formula; space group; method; enthalpy of formation [eV per atom]
CuSb2Xe4F20; I-4; r²SCAN+rVV10; -1.64
Mg2MnPd9; P4/mmm; r2SCAN; -0.43
Sc8AgAu3Hg2Al2; Cm; PBEsol; -0.59
CsInP2S7; C2; r²SCAN+rVV10; -0.68
In2SnBr2Cl2; C2/m; r²SCAN+rVV10; -0.89
Ag3In3TeSe5; Cm; HSE06; -0.40
KTe3O6F; R-3; r2SCAN; -1.42
CsRb2PdF6; P21/c; r2SCAN; -2.43